Computed values

DD-RSH-CAM gives Rb2TaNbO6 (Imm2) a calculated energy gap of 4.78 eV.

r2SCAN+rVV10 predicts that ZrAuIn (F-43m, No. 216) has a volumetric mass density of 10.01 g cm⁻³, a ΔE vs. competing phases of -53 meV atom⁻¹ and a cohesive energy of 4.75 eV atom⁻¹.

HSE12 gives an arsenic substitutional on sulfur (site 3 of 3) in MgLa$_3$AlS$_7$ (P6$_3$, No. 173) (site fraction 1/14) (remark: doubtful) a calculated largest energy gap near the Fermi level of 1.529 eV.

EV93 gives C$_{10}$H$_8$Cl$_2$AgI$_2$N$_2$ (P-1, No. 2) (remark: doubtful: a missing or small moment may come from starting with too little spin, or none) a calculated energy gap of 0.00 eV.

r2SCAN meta-GGA predicts that Ba$_5$Al$_5$Sb (P-6m2, No. 187) (remark: metallic, and in good metals electrons carry most of the heat) has a B/G ratio of 1.51, a longitudinal wave velocity of 3.69 km/s, a S-wave velocity V$_S$ of 2.19 km/s, a Debye velocity of 2.42 km/s, a Debye temperature of 227 K and a minimum lattice thermal conductivity of 0.44 W/(m·K).

HSE06 hybrid DFT predicts that a neutral N-on-Li antisite (next to 4 Li, 4 N and 2 V) in Li7VN4 (P42/nmc) (48-atom cell) has a calculated HOMO-LUMO energy gap ΔE$_{HL}$ of 1.809 eV.

r2SCAN+rVV10 gives Cs$_2$K$_2$HgAs$_2$ (R-3m, No. 166) a ⟨q$_{Bader}$⟩(Cs) of 0.68 e, a ⟨q$_{Bader}$⟩(K) of 0.77 e, a ⟨q$_{Bader}$⟩(Hg) of -0.42 e and a ⟨q$_{Bader}$⟩(As) of -1.24 e.

r2SCAN meta-GGA gives Ti6ZnIn (Pm-3) a volume of 17.1 Å³ per atom.

Boltzmann transport at a constant relaxation time (r2SCAN's bands fitted to HSE06's, with spin-orbit coupling) predicts that RhSnS (P2$_1$/c, No. 14) (temperature: 600, bands: hse06, doping: 19) has a Seebeck coefficient at 600 K and an electron concentration of 10¹⁹ cm⁻³ in the constant relaxation time approximation of -492 uV/K, a transport effective mass at an electron density of 10¹⁹ cm⁻³ and 600 K of 1.70 m0, an n-type complexity factor N$_v$*K* at 600 K and n = 10¹⁹ cm⁻³ of 2.6, a (S²σ)_max for electron doping (CRTA, τ = 10 fs, T = 600 K) of 38.3 μW/(cm K²), a best-axis power factor S²σ at optimal electron doping at 600 K for a relaxation time of 10 fs of 46.9 μW/(cm K²) and an n-type PF_best/PF_worst at 600 K and the optimal doping for the best axis of 1.8.

HSE06 hybrid DFT predicts that Sr$_2$Mn$_2$OSe$_2$F$_2$ (I4/mmm, No. 139) has a calculated energy gap of 2.74 eV.

r2SCAN meta-GGA gives Sc$_2$Pd$_2$Al (Immm, No. 71) a CIELAB lightness L* of 73, an a* value of 5, a CIELAB yellow-blue coordinate b* of 7 and a chroma in the CIE L*a*b* colour space of 8.

r2SCAN meta-GGA predicts that WAl$_6$ (Cmcm, No. 63) has an electric field gradient V$_{zz}$ at W of -5.31 ×10²¹ V/m² and an EFG asymmetry parameter η at the W site of 0.49.

HSE06 hybrid DFT gives Li$_6$NiF$_8$ (Fm-3m, No. 225) a calculated smallest direct gap of 6.71 eV.

r2SCAN meta-GGA predicts that Y$_2$CO (R-3m, No. 166) has a B/G ratio of 1.40, a longitudinal wave velocity of 6.97 km/s, a S-wave velocity V$_S$ of 4.22 km/s, a Debye velocity of 4.66 km/s, a Debye temperature of 559 K and a minimum lattice thermal conductivity of 1.4 W/(m·K).

r2SCAN+rVV10 predicts that ordered Ba$_{0.5}$Sr$_{0.5}$Sb (Cm, No. 8) has a Sr quadrupolar coupling constant C$_Q$ (absolute value) of 18.2 MHz and a highest zero-field quadrupole resonance frequency of the Sr nuclei of 2.98 MHz.

HSE06 hybrid DFT predicts that Ti$_3$TaN$_2$ (Cmcm, No. 63) has a calculated E$_g$^SOC of 0.00 eV.

r2SCAN meta-GGA gives the (010) surface of Ag2InAlTe4 (Pc) a VBM depth below vacuum of 5.56 eV.

HSE06 hybrid DFT predicts that eta-Mn$_3$N$_2$ (uniaxial [001] strain of -2.4%) has a calculated energy gap of 0.00 eV.

r2SCAN meta-GGA predicts that PbMgYTaO6 (F-43m) has a calculated energy gap of 3.71 eV.

GGA-PBEsol gives neutral hafnium on the zirconium site in ordered Hf$_{0.5}$Zr$_{0.5}$Ta$_2$ (F-43m, No. 216) (24 atoms per supercell, pure elements as reference) a formation enthalpy of 0.03 eV.

r2SCAN meta-GGA gives Zr$_2$TlC MAX phase a G-modulus of 82 GPa and a Young's modulus of elasticity of 202 GPa.

r2SCAN meta-GGA gives Hf$_3$RhCu$_2$ (Cmmm, No. 65) a CIELAB lightness L* of 78, an a* value of 1, a CIELAB yellow-blue coordinate b* of 16 and a chroma in the CIE L*a*b* colour space of 16.

MS-B86bl gives ordered Sr$_{0.5}$Ca$_{0.5}$Ag$_2$S$_2$ (C2/m, No. 12) a volume of 22.0 Å³ per atom.

r2SCAN meta-GGA gives Cs3ZnF6 (C2/m) a calculated band gap of the insulating spin channel of 6.77 eV.

r2SCAN+rVV10 gives LaCrCl2F4 (I4/mmm) (spins alternating (110) planes) a total magnetic moment per atom of 0.00 μB per atom.

r2SCAN+rVV10 predicts that K$_2$Pd$_3$Se$_4$ (Fddd, No. 70) has an energy above the hull (EAH) of 0.0 meV atom⁻¹, a cohesive energy of 3.67 eV atom⁻¹ and a volumetric mass density of 5.30 g cm⁻³.

HSE06+D3 gives SbSiSe (Pnna, No. 52) a total magnetic moment per atom of 0.00 μB per atom.

r2SCAN+rVV10 with HSE06 band edges gives an oxygen substitutional on chlorine in ordered MgBr$_{0.5}$Cl$_{1.5}$ (R-3m, No. 166) an unpaired electron number in the q = +1 state of 0.00, an unpaired electron number in the q = 0 state of 1 and an unpaired electron number in the q = -1 state of 0.00.

strained cells' stresses (r2SCAN) gives cubic Cs$_2$AgBiCl$_6$ a longitudinal elastic constant supplied to AMSET of 42 GPa.

r2SCAN+rVV10 predicts that amorphous indium-silicon-tellurium (20 at.% In, 29 at.% Si and 51 at.% Te) (remark: a learned potential made the glass) has a mean Z*_In of 2.54 e, a mean Z*_Si of 1.14 e and a mean Z*_Te of -1.64 e.

DFT-LDA gives SiC (P3m1, No. 156) a calculated minimum direct band gap of 2.812 eV. Measurements on SiC (3C, F-43m) find a smallest direct gap of 6.0 eV (298 K).

r2SCAN meta-GGA gives Zr$_4$Pd$_3$Pt (Pm, No. 6) an interband ε$_2$ at 3 eV of 10 and an interband ε$_2$ at 5 eV of 10.